Simulation summary

| Crystal | Symmetry | Case | Theory | Remark | Result | expt. |
|---|---|---|---|---|---|---|
| amorphous Si–N–O (36.4 at.% Si, 18.2 at.% N and 45.5 at.% O) | - | interstitial Cu, averaged over sites | HSE06 | this method failed its lab check in oxides; a learned potential made the glass; HSE06 spreads holes too much in silica | trap level E_t − E_v (1+/0) 3.62 eV; trap depth E_c − E_t (1+/0) 1.83 eV; trap level E_t − E_v (0/1-) 2.88 eV; trap depth E_c − E_t (0/1-) 2.57 eV; trap level E_t − E_v (1+/1-) 3.25 eV; trap depth E_c − E_t (1+/1-) 2.20 eV | - |
| V2NbO6 | P1, triclinic | 600 K | r2SCAN+U | - | 3rd-order/2nd-order force ratio in percent for thermal displacements with classical statistics 20; four-phonon scattering as a percentage of all scattering of heat-carrying phonons 7; percentage contribution of tunneling to thermal conductivity 14 | - |
| AlCu | Pnma, orthorhombic | - | r2SCAN | - | TCR at 300 K 0.37 % per K; volume resistivity at 77 K 0.94 μΩ cm; 300 K resistivity of a 8 nm line along the most conductive of the three axes 15 μΩ cm; current-weighted carrier mean free path ℓ (300 K) 21 nm; Drude momentum relaxation time at 300 K 16 fs; electronic thermal conductivity from the Wiedemann–Franz law at 300 K 120 W/m-K | - |
| C12H8FeN2 | P2_1/m, monoclinic | - | r2SCAN+rVV10 | - | G 5.1 GPa; Young's modulus of elasticity 13.5 GPa; Poisson's ratio (μ) 0.33; crystallographic density D_x 1.73 g/cc; bulk modulus of elasticity 13.0 GPa; universal anisotropy 4.0 | - |
| gold (001)–rutile-structured tin dioxide (100) interface | - | - | r2SCAN+rVV10 with HSE06 band edges | - | electron injection barrier -0.38 eV | Au on SnO2: Schottky barrier for electrons 0.98 eV (298 K, photoresponse) |
| Hf2YB6 | P6/mmm, hexagonal | - | r2SCAN | - | G 221 GPa; Young's modulus of elasticity 499 GPa; Poisson's ratio (μ) 0.13; crystallographic density D_x 8.92 g/cc; bulk modulus of elasticity 223 GPa; universal anisotropy 0.12 | - |
| cubic perovskite strontium zirconium oxide | - | - | r2SCAN | - | average atomic basin volume of strontium from Bader analysis 17.6 Å3; average atomic basin volume of zirconium from Bader analysis 9.6 Å3; average atomic basin volume of oxygen from Bader analysis 14.7 Å3 | - |
| AuTa2 | P4_2/mnm, tetragonal | - | r2SCAN | - | G 94.8 GPa; Young's modulus of elasticity 248 GPa; Poisson's ratio (μ) 0.31; crystallographic density D_x 17.6 g/cc; bulk modulus of elasticity 219 GPa; universal anisotropy 0.50 | - |